Computed values

| formula | symmetry | method | remark | result |
|---|---|---|---|---|
| Zr2CN4 | P-3m1 | PBEsol | - | unit cell volume 86.43 Å³; number of formula units Z 1; volume per atom 12.35 Å³ |
| Si₂GeO₆ | C2, monoclinic | rigid-ion Morse (force field) | - | unit-cell volume 247.3 Å³; number of formula units Z 2 |
| K₃BeF₅ | I4/mcm, tetragonal | r2SCAN+rVV10 | - | unit cell volume (Z = 4) 524.5 Å³ |
| Li₂CoAlO₄ | C2/m, monoclinic | r2SCAN+U | - | cell volume V (16 atoms) 127.7 Å³ |
| simple cubic As | - | r2SCAN+D3(BJ) | - | unit cell volume (1 atom) 19.40 Å³ |
| Hf₃C₂ | R3̄m, rhombohedral | TM | - | conventional cell volume (hexagonal axes, Z = 3) 219.3 Å³ |
| KInSn2 | P212121 | r2SCAN | - | unit cell volume (Z = 4) 513.6 Å³ |
| MnAu₆Zn | P4/mbm, tetragonal | r2SCAN | - | cell volume (Z = 4) 538.2 Å³ |
| AgBiPCl | Pmn2₁, orthorhombic | PET-MAD-S 1.6 (machine-learned potential) | doubtful: it relaxed to a cell whose proportions differ from the given one's by over 8% | volume of the unit cell 198.3 Å³; number of formula units Z 2 |
| AgScGeS₃ | Cmcm, orthorhombic | r2SCAN | - | unit cell volume (24 atoms) 506.2 Å³; volume per atom 21.09 Å³ |
| Y₂AuAg | Fm3̄m, cubic | PBEsol | - | unit cell volume 361.7 Å³; number of formula units Z 4; volume per atom 22.61 Å³ |
| Ba₂Ra₄As₃I₃ | P1̄, triclinic | PET-MAD-S 1.6 (machine-learned potential) | - | unit cell volume (Z = 1) 543.2 Å³ |